Compound  Symmetry  Functional  Result
RuFeZn4  Pmmm  GGA-PBEsol  cell volume 77.91 Å³; number of formula units Z 1
iridarsenite (iridium diarsenide)  -  AM05  cell volume 207.7 Å³; number of atoms in the cell 12
triclinic SnIn$_2$O$_5$  P-1  r2SCAN+rVV10  cell volume (Z = 4) 393.0 Å³
tetragonal GaIn$_2$AsSb$_2$  I-4m2  r2SCAN+SOC  cell volume (12 atoms) 369.5 Å³